Calculated properties

Calculations on TaMoNiAl (F-43m) with EAM (force field) yield a G_VRH of 30.83 GPa, a VRH Young's modulus of 85.14 GPa, an elastic stiffness c11 of 135.5 GPa, an elastic stiffness c12 of 110.7 GPa, an elastic stiffness c44 of 55.70 GPa and a Poisson's ratio (Hill) of 0.381.
Calculations on amorphous Si54Y29Ca17 oxide with r²SCAN+rVV10 (remark: a learned potential made the glass) yield a ρ of 3.346 g/cm3, a modulus of elasticity in tension of 74.688 GPa, an average cation CN of 5.027, a mean bond distance of 2.033 Å and a ΔE_f of -3.315 eV per atom.
With HSE06, we obtain for the hafnium titanium telluride Hf2TiTe6 (C2/m) a calculated band gap in the presence of spin-orbit coupling of 0.00 eV.
With HSE06 + spin-orbit coupling, we obtain for electrons in rock-salt RbBr (Fm-3m) a Seebeck coefficient at 900 K and a carrier concentration of 1e+18 cm⁻³ of -511 μV K⁻¹, a Seebeck coefficient at 900 K and a carrier concentration of 1e+19 cm⁻³ of -315 μV K⁻¹ and a Seebeck coefficient at 900 K and a carrier concentration of 1e+20 cm⁻³ of -138 μV K⁻¹.
Calculations on the Na-Li-Bi compound Na2LiBi (P63/mmc) with r²SCAN+rVV10 yield a distance to the convex hull of 1 meV atom⁻¹, a cohesive energy E_c of 2.15 eV per atom, a mass density of 4.05 g/cm3 and a formation energy E_f calculated with spin–orbit coupling (SOC) of -0.531 eV per atom.
Calculations on CoCuYBaO5 (P4mm) (at 300 K) with r²SCAN+U yield a cubic anharmonic force as a percentage of the harmonic force at classical thermal displacements of 20, a percent of heat-carrying phonon scattering due to four-phonon processes of 7 and a 100 × κ_C/(κ_P + κ_C) of 7.
Calculations on interstitial Ni in In2O3 glass (mean over sites) with HSE06 (remark: this method failed its lab check; a learned potential made the glass; only 2 of 6 sites gave a value) yield a (+2/+1) defect level above the top of the valence band of 2.52 eV and a (+2/+1) defect level below the bottom of the conduction band of -0.37 eV.
Calculations on Li3Hf2Zr2Ni4In3Pb (Cm) with HSE06 yield a net magnetic moment μ of 0.00 μB/atom.
Calculations on the (010) face of Co-Pt compound Co8Pt3 (C2/m) (terminated by Co8Pt3 over Co8Pt3) with r²SCAN yield a surface energy of 2.26 J/m^2.
With HSE06, we obtain for wolframite-type ReMnO4 (P2/c) a calculated direct band gap of 1.61 eV.
Calculations on the thallium calcium lanthanum bromide TlCaLaBr6 (P-31c) with r²SCAN+rVV10 yield an electron effective mass for density of states calculations of 41 m_e, a CB effective density of states at room temperature of 6.6e+21 per cm³, an energy separation between the two lowest conduction bands of 0.00 eV, an effective mass (holes) of 0.81 m_e, a density of states effective mass of holes of 0.78 m_e and a valence-band effective DOS at room temperature of 1.7e+19 per cm³.
Calculations on Ga4In3BP8 (P3m1) with PET-OMAD-S (machine-learned potential) yield a K_0 of 76 GPa.
With r²SCAN+rVV10, we obtain for the copper manganese indium telluride CuMnInTe3 (Cm) a b-axis electron effective mass of 0.30 m_e, an electron effective mass at 15° from c* of 0.49 m_e and an electron effective mass in a direction tilted 15 degrees from the a axis of 1.1 m_e.
With r²SCAN, we obtain for the La-Ru-Zn compound LaRuZn11 (C2/m) a Zn 3d PDOS per atom integrated over occupied states of 10 and an E_F-referenced center of mass of the occupied Zn 3d partial DOS of -7.57 eV.
Calculations on PbCdSn2S4 (Pm) with HISS yield a calculated E_g (direct) of 0.757 eV and an orientationally averaged effective hole mass (harmonic average) of 0.242 m_e.
With HSE06, we obtain for the lithium calcium chromium fluoride LiCaCrF6 (P312) a calculated band gap E_g of 5.98 eV.
Calculations on the NbIr3/ZnSe(001) interface with r²SCAN yield an energy per unit interface area of 1.64 J/m^2.
Calculations on Y3Co2In (P4/mmm) with r²SCAN yield a reflectance at a wavelength of 450 nm of 50 %, a reflectance at a wavelength of 550 nm of 49 %, a reflectance at a wavelength of 633 nm of 48 % and a reflectance at a wavelength of 650 nm of 49 %.
With Boltzmann equation in PET-MAD, on a structure that the potential relaxed and DFT didn't, we obtain for Bi6TeO12 (R-3) (temperature: 300) a wave-like tunneling fraction of κ_L at room temperature from the Boltzmann transport equation with a machine learning potential of 16.34 %, a four-phonon scattering rate normalized to the total rate for heat-carrying phonons at room temperature (BTE with MLP force constants) of 9.6 %, a phonon mean free path at 50% cumulative lattice thermal conductivity at room temperature (BTE, machine-learning potential) of 21.5 nm, a lattice thermal conductivity along the a axis at room temperature from the Boltzmann transport equation with a machine learning interatomic potential of 1.72 W/m-K, a lattice thermal conductivity κ_b at room temperature from BTE calculations with an ML potential of 1.72 W/m-K and a lattice contribution to the c-axis thermal conductivity at room temperature from Boltzmann transport theory with a machine learning potential (MLP) of 3.37 W/m-K.
With r²SCAN, we obtain for Eu2Hf2O7 (Fd-3m) a magnetic polarization J of 0.95 T.
With r²SCAN, we obtain for the 189Os Mössbauer spectrum of K2Na3OsO6 (C2/m) an Os IS (vs. 189Ir source) of -1.80 mm/s.
Calculations on the zirconium titanium germanide ZrTiGe (P-62m) with r²SCAN yield a σ_abs/V for a small spherical nanoparticle in water at λ = 400–700 nm of 15 μm²/μm³ and a σ_abs/V for a small spherical nanoparticle in water at λ = 700–1350 nm of 3.9 μm²/μm³.
With r²SCAN, we obtain for the zirconium tungsten carbide Zr2W2C3 (R-3m) a ΔH_f of -0.60 eV per atom.
Calculations on holes in BiZrO4 (P-1) with r²SCAN + spin-orbit coupling (remark: The undoped crystal's own electrons and holes change the coefficient by 10 μV/K or more up to 10¹⁸ per cm³ at 900 K, and the second set's often at heavier doping and lower temperature too. Those values hang on the gap, and on giving electrons and holes the same relaxation time. r2SCAN usually makes a gap too narrow. HSE06 gives these bands a gap of 2.26 eV) yield a Seebeck coefficient at 600 K and a carrier concentration of 1e+18 cm⁻³ of 768 μV K⁻¹, a Seebeck coefficient at 600 K and a carrier concentration of 1e+19 cm⁻³ of 570 μV K⁻¹, a Seebeck coefficient at 600 K and a carrier concentration of 1e+20 cm⁻³ of 371 μV K⁻¹ and a Seebeck coefficient at 600 K and a carrier concentration of 1e+21 cm⁻³ of 172 μV K⁻¹.
With HISS, we obtain for the Ba-Eu-Ca-Mg compound Ba3Eu3Ca2Mg4 (I4/mmm) (remark: not the ground state) a net magnetic moment μ of 1.93 μB/atom.
With r²SCAN, we obtain for the lanthanum ruthenium germanide LaRu2Ge2 (I4/mmm) a lowest zone-centre optic mode frequency (negative when imaginary) of 102.2 cm-1.
Calculations on AgMn2TlTe4 (I-42m) with GGA-PBEsol yield an orientationally averaged effective hole mass (harmonic average) of 1.264 m_e, a G_VRH of 11.19 GPa, a VRH Young's modulus of 30.77 GPa, a largest single-site spin moment (m_max) of 4.040 μB and a Poisson's ratio (Hill) of 0.375.
With HSE06, we obtain for K4CaF6 (R-3c) a calculated band gap E_g of 8.39 eV.
Calculations on the tin titanium oxide SnTiO3 (I4/m) with r²SCAN yield a volume of 14.4 Å3/atom.
With MACE-MPA-0 (machine-learned potential), we obtain for ordered Al0.5In0.5Se (Pmmn) (2 + 2 superlattice) a volume of 24.7 Å3/atom.
Calculations on the (11-20) face of Al3InAs2Sb2 (P3m1) (8.5 Å film) with r²SCAN yield a surface electron affinity of 3.74 eV.
Calculations on single-layer PtTe2 supported on TaSe2 with r²SCAN+rVV10 yield an unrelaxed separation energy per unit area of 0.330 J/m^2, a vertical distance between the monolayer and the surface of 3.36 Å, a work function Φ of the contact of 5.636 eV and a vacuum level change (sheet-covered minus bare surface) of -0.731 eV.